Simulation summary

formula, space group, case, functional, remark, result
Al4CO4, Cmc2_1, +0.5% biaxial strain in the (001) plane, PBEsol, without LO-TO splitting, highest optical phonon frequency at Γ 885 1/cm
RbPtUS3, Cmcm, -, r2SCAN, -, volume magnetization μ_0M 0.11 T; spin polarisation P(E_F) 39 %
BeZn4S5, R3m, "(11-20) surface, 5.6 Å film", r2SCAN+D3(BJ)-ATM, -, valence band maximum below the vacuum level 6.37 eV
C14H16Cl2N4O4, C2/c, -, r2SCAN+rVV10 shifted to the HSE06 gap, -, n(589 nm) nearly ⊥ bc 1.68; n_b(589 nm) 1.76; 589 nm refractive index for polarization 4° off the c-axis 1.97
BaCdSnP2, Cc, temperature: 300, "Boltzmann equation in PET-MAD, on a structure that the potential relaxed and DFT didn't", -, "off-diagonal share of the lattice thermal conductivity at 300 K in an MLIP-based BTE calculation 2.80 %; 4ph share of the total scattering rate of heat-carrying phonons at 300 K (phonon BTE with an ML potential) 5.9 %; MLIP-BTE mean free path Λ_50 at 50% thermal conductivity accumulation at 300 K 65.6 nm; a-axis lattice thermal conductivity at 300 K (BTE, machine-learned potential) 3.64 W/m·K; lattice thermal conductivity κ_b at 300 K from BTE calculations with an ML potential 3.16 W/m·K; lattice thermal conductivity along [001] at 300 K obtained by solving the BTE with MLIP force constants 3.04 W/m·K"
Ba6Pt2AuN, R3, -, r2SCAN, -, E_above_hull 78 meV atom⁻¹; cohesive energy (E_coh) 3.83 eV/atom; density ρ 6.44 g/cc; formation energy per atom including spin-orbit coupling -0.619 eV/atom
BaPd2Ge, Pmmn, -, r2SCAN, -, shortest Pd–Ge distance 2.57 angstrom; shortest Ba–Pd distance 3.24 angstrom
Mg2SnSiN4, I-42m, -0.5% uniaxial strain along [001], r2SCAN, -, median energy of optical transitions 7.680 eV; E_strain 0.179 meV atom⁻¹; uniaxial stress (tension positive) -0.849 GPa